Calculated properties

According to DFT-r2SCAN, Pt₇Co₂ in Fmmm has a number of electrons in occupied 3d states per Co atom of 7.5, a centroid of the occupied Co 3d PDOS (EF = 0) of -2.93 eV, a number of electrons in occupied 5d states per Pt atom of 9.0 and a centroid of the occupied Pt 5d PDOS (EF = 0) of -3.50 eV.

According to DFT-r2SCAN, V₃P in P4₂/n has a number of electrons in occupied 3d states per V atom of 4.0, a centroid of the occupied V 3d PDOS (EF = 0) of -1.84 eV, a number of electrons in occupied 3p states per P atom of 3.8 and a centroid of the occupied P 3p PDOS (EF = 0) of -5.10 eV.

At the r²SCAN+rVV10 level, indium sulfide (In₂S₃) in Cm shows a number of electrons in occupied 5s states per In atom of 0.9, an occupied In 5s band centre relative to the VBM of -5.73 eV, a number of electrons in occupied 5p states per In atom of 1.5, a number of electrons in occupied 3p states per S atom of 4.6 and an occupied S 3p band centre relative to the VBM of -2.10 eV.

According to DFT-r2SCAN, europium(II,III) sulfide (Eu₃S₄) in I4̄3d has a number of electrons in occupied 5d states per Eu atom of 1.6, a number of electrons in occupied 4f states per Eu atom of 6.6, a centroid of the occupied Eu 4f PDOS (EF = 0) of -0.52 eV, a number of electrons in occupied 3p states per S atom of 4.6 and a centroid of the occupied S 3p PDOS (EF = 0) of -2.23 eV.